First-principles data

1. Gd2Al3Ge4 in Cmce: r2SCAN resistivity times mean free path along worst axis 53.9 ×10⁻¹⁶ Ω m², spin polarisation of current 12 %
2. AuC2N3 in Cmcm, under biaxial strain of +2.4% in the (001) plane: rVV10 volume 15 Å³ per atom
3. Nd4Cu2O7 in C2/m: r2SCAN highest polar longitudinal frequency 659 cm-1
4. MgTa2N4 in Cmcm, (100) surface, ending in 0.5 N (out of MgTa2N4) over MgTa2N3.5 (out of MgTa2N4) and MgTa2N4: r2SCAN surface energy 2.2 J/m²
5. CaNbVIr2 in I-4m2: r2SCAN wavelength (dip in reflectance) 410 nm, reflectance (dip in reflectance) 37 %
6. CaCu6Al6 in C2/m, neutral Al_{Cu} defect (site 1 of 2), vs. pure elements, 26 atoms/cell: OFR2 (remark: doubtful: it includes the strain energy of another functional's geometry) defect formation energy 0.0 eV
7. CuInTiSe2S in Cmcm: HSE06 calculated least direct gap 0.16 eV, calculated band gap with spin-orbit coupling 0.15 eV, calculated least direct gap with spin-orbit coupling 0.15 eV
8. (NH4)2CrO4 in C2/m: r2SCAN+rVV10 shifted to the HSE06 gap onset of direct absorption at 1 per μm 4.54 eV, calculated onset above band gap 0.18 eV, onset of direct absorption at 10 per μm 4.59 eV, direct absorption at 589 nm 0.00 per μm, efficiency of an ideal solar cell 0.5 μm thick by direct absorption 0.0 %
9. Cs2KSbCl6 in P21/c: r2SCAN+rVV10 field gradient Vzz (Cs) 3.07 ×10²¹ V/m², field gradient's asymmetry (Cs) 0.69, quadrupole coupling size (Cs) 0.255 MHz, highest NQR line (Cs) 0.052 MHz, field gradient Vzz (K) -0.27 ×10²¹ V/m², field gradient's asymmetry (K) 0.25
10. Mo3SnS7Se in P3m1: r2SCAN+D3(BJ) volume 19 Å³ per atom
11. GeSi7 in P-4m2, +3% biaxial strain in the (001) plane: PBEsol volume 21 Å³ per atom
12. Y4CuIn in P21/m: r2SCAN quadrupole coupling size (In) 100 MHz, highest NQR line (In) 16.3 MHz
13. TaMoFeCoSi2 in Pmn21, (120) surface plane: RPBE adsorption energy of N by RPBE -0.97 eV
14. BaSnS2 in Pnma: r2SCAN + spin-orbit coupling valence spin splitting 0.00 meV, valence spin splitting coefficient α 0.00 eV Å, conduction spin splitting 0.00 meV, conduction spin splitting coefficient α 0.00 eV Å
15. Ba3Nb2O2(PO4)4 in P-1, Ba_{i} defect: r2SCAN with HSE06 band edges (remark: further charges may be stable) transition level above valence band (+2/+1) 3.74 eV
16. TaMnGe in Pnma: r2SCAN + spin-orbit coupling spin magnetisation 0.57 T